r2SCAN meta-GGA predicts that MnIrPtGa (I-4m2) has a states at the Fermi level per eV per atom of its element (Mn 3d) of 0.15, a states at the Fermi level per eV per atom of its element (Ir 5d) of 0.26, a states at the Fermi level per eV per atom of its element (Pt 5d) of 0.14, a states at the Fermi level per eV per atom of its element (Ga 4s) of 0.011 and a states at the Fermi level per eV per atom of its element (Ga 4p) of 0.13.